DFT results

Formula	Symmetry	Method	Result
Rb2Mn(HPO4)(H2PO4)F2	P21	r2SCAN+U	electrons per atom (filled shells, Rb 4p) 6.0; band centre from the valence band top (filled shells, Rb 4p) -8.83 eV; electrons per atom (filled shells, Mn 3d) 4.8; band centre from the valence band top (filled shells, Mn 3d) -3.56 eV; electrons per atom (filled shells, H 1s) 0.4; band centre from the valence band top (filled shells, H 1s) -8.32 eV
KFeGe2O6	C2/c	r2SCAN+U	distance to the next valence band of its spin 0.00 eV
orthorhombic LaInO3	Pnma	HSE06	calculated smallest direct gap 4.338 eV
SrPd6Sn4	P-6m2	r2SCAN	states at the Fermi level 0.36 per eV per atom